Calculated properties

[DFT (r2SCAN)] NdAu4Sb12 (space group Im-3): unit cell volume (Z = 2) = 947.2 Å³, volume per atom = 27.86 Å³
[DFT (r2SCAN)] CuAgCdSiTe₄ (space group I-4): unit cell volume = 475.0 Å³, number of formula units Z = 2, volume per atom = 29.68 Å³